Ir₂NiPt₂ in R3̄m by r2SCAN meta-GGA => density of states within about 0.2 eV of the Fermi energy 0.963 states/eV per atom, spin polarization near the Fermi level -10.81 %, largest atomic spin magnetic moment 1.037 μB